Computed values

Formula  Space group  Method  Result
monoclinic Cu2ZnSiO4  C2/m  GGA-PBEsol  unit cell volume (16 atoms) 165.0 Å³; volume per atom 10.31 Å³
trigonal Sc6Zr3Ru4Cd2Zn3  P-3m1  r²SCAN+rVV10  unit cell volume 328.1 Å³; number of formula units Z 1
Sr2Ni3  P-3m1  SevenNet-l3i5 (machine-learned potential)  unit cell volume 124.6 Å³; number of atoms in the cell 5
2H-MoSeS  -  r²SCAN  unit cell volume (Z = 2) 121.3 Å³
KCuInS3  Imm2  PET-MAD-S 1.6 (machine-learned potential)  unit cell volume 257.6 Å³; number of formula units Z 2
In4BPSb4  R3m  HSE  unit cell volume (hexagonal axes, Z = 3) 912.8 Å³
rhombohedral Na7BiO6  R3  r²SCANh  unit cell volume (hexagonal axes, 42 atoms) 565.3 Å³
triclinic SrAs2Se4  P1  optB88-vdW  unit cell volume (Z = 1) 206.9 Å³
rhombohedral Mn2Pd4InP  R-3m  r²SCAN  unit cell volume (hexagonal axes) 367.6 Å³; number of atoms in the cell 24
cubic AgCuSb  F-43m  HSE  unit cell volume 236.6 Å³; number of atoms in the cell 12
rhombohedral Hf2Al4C5  R-3m  r²SCAN  unit cell volume (hexagonal axes, 33 atoms) 388.7 Å³; volume per atom 11.78 Å³
cubic ZrCoNiZn  F-43m  rSCAN  unit cell volume (16 atoms) 217.5 Å³